DFT (r2SCAN) gives SrCaYRuO6 in Pc an elastic constant C$_{11}$ of 231 GPa, an elastic constant C$_{12}$ of 130 GPa, an elastic constant C$_{13}$ of 88.5 GPa, an elastic constant C$_{22}$ of 248 GPa, an elastic constant C$_{23}$ of 81.3 GPa and an elastic constant C$_{33}$ of 275 GPa.

HSE06 + spin-orbit coupling gives electrons as charge carriers in silver gold telluride (AgAuTe$_4$) in P2/c a S at carrier concentration 1e+18 cm⁻³ and T = 900 K of -24 μV/K, a S at carrier concentration 1e+19 cm⁻³ and T = 900 K of -54 μV/K, a S at carrier concentration 1e+20 cm⁻³ and T = 900 K of -171 μV/K and a S at carrier concentration 1e+21 cm⁻³ and T = 900 K of -93 μV/K.

hybrid DFT (HSE06) gives RuPbTeO$_6$ in P312 a theoretical energy gap of 2.0 eV.

DFT (r2SCAN) predicts that NbIrPd in Cmcm has a mean Bader charge on niobium atoms of 1.53 e, a mean Bader charge on iridium atoms of -1.08 e and a mean Bader charge on palladium atoms of -0.45 e.

DFT (r2SCAN) gives BaAs$_3$F$_{15}$ in P2$_1$2$_1$2$_1$ an As–F nearest-neighbor distance of 1.70 angstrom and a Ba–F nearest-neighbor distance of 2.70 angstrom.

WC gives Sb substituting for B in AgBC4N4 in P-43m (1 in 4) (remark: doubtful: it includes the strain energy of another functional's geometry) an energy of substitution of 4.1 eV.

DFT (r2SCAN) predicts that the (100) surface of V4BS8 in F-43m has a specific surface energy of 0.5 J/m2.

RPA+ on r2SCAN's orbitals predicts that Cl migration by the interstitial mechanism in Ga2O3 (β-phase, charge -1) (remark: this method missed its lab check) has an energy barrier to migration along [0 1 0] of 0.24 eV.